Co$_{5}$SiB$_{2}$ [I4/mcm] by DFT (r2SCAN) => volume 9.2 Å³/atom
LuInS$_{3}$ [Cmc2$_{1}$] by HSE06+D3(BJ) (remark: doubtful: it includes the strain energy of another functional's geometry) => energy of formation -1.56 eV/atom
Co2PdPt8 [C2/m] by DFT (r2SCAN) => hydrostatic bulk modulus 218 GPa
Zr$_{4}$SiN$_{5}$ [R-3m], at 4 GPa by DFT (PBEsol) => density of states within about 0.2 eV of the Fermi level 0.337 states/eV per atom
C15H13MnN2O4 [P-1] by r2SCAN+rVV10 => electrons per atom (filled shells, C 2p) 2.6, band centre from the valence band top (filled shells, C 2p) -5.38 eV, electrons per atom (filled shells, O 2p) 4.4, band centre from the valence band top (filled shells, O 2p) -5.61 eV
Cu$_{3}$AuS$_{2}$ [P1], p-type transport by r2SCAN+SOC (remark: The undoped crystal's own electrons and holes change the coefficient by 10 μV/K or more up to 10¹⁸ per cm³ at 600 K and up to 10¹⁹ at 900 K, and the second set's often at heavier doping and lower temperature too. Those values, of which some even have their sign reversed, hang on the gap, and on giving electrons and holes the same relaxation time. r2SCAN usually makes a gap too narrow. HSE06 gives these bands a gap of 1.12 eV) => Seebeck coefficient at 600 K (doping 1e+18 per cm³) 360 μV/K, Seebeck coefficient at 600 K (doping 1e+19 per cm³) 342 μV/K, Seebeck coefficient at 600 K (doping 1e+20 per cm³) 166 μV/K, Seebeck coefficient at 600 K (doping 1e+21 per cm³) 85 μV/K
Si2C3 [C2/m], +2% uniaxial strain along [100] by DFT (r2SCAN) => mean electron mass 0.57 m_e
Rb$_{2}$Y$_{2}$TiSe$_{6}$ [C2/m] by r2SCAN+rVV10 => field gradient Vzz (Ti) -0.70 ×10²¹ V/m², field gradient's asymmetry (Ti) 0.61, quadrupole coupling size (Ti) 4.18 MHz, highest NQR line (Ti) 0.861 MHz